{"compound": "Mg4Rh7P6", "space_group": "#229", "method": "r²SCAN", "electron-phonon resistivity at 300 K [μΩ·cm]": 63.0}
{"compound": "CaRuSn", "space_group": "#129", "method": "r²SCAN", "remark": "doubtful", "electron-phonon resistivity at 300 K [μΩ·cm]": 41.4}
{"compound": "Zr3HfAl8", "space_group": "#156", "method": "r²SCAN", "remark": "doubtful", "electron-phonon resistivity at 300 K [μΩ·cm]": 36.3}
{"compound": "Ru7Al", "space_group": "Fmm2", "method": "r²SCAN", "electron-phonon resistivity at 300 K [μΩ·cm]": 35.5}
{"compound": "Ag3Sn", "space_group": "#25", "experiment": "Ag3Sn (Cu3Ti type (oP8), Pmmn): resistivity 12.5 μΩ cm", "method": "PBEsol", "electron-phonon resistivity at 300 K [μΩ·cm]": 7.9}
{"compound": "NdPd2Si", "space_group": "#62", "method": "r²SCAN", "electron-phonon resistivity at 300 K [μΩ·cm]": 96.0}
{"compound": "CuGePAs", "space_group": "#160", "method": "PBEsol", "electron-phonon resistivity at 300 K [μΩ·cm]": 32.2}
{"compound": "WRu3Si2", "space_group": "#123", "method": "PBEsol", "electron-phonon resistivity at 300 K [μΩ·cm]": 15.7}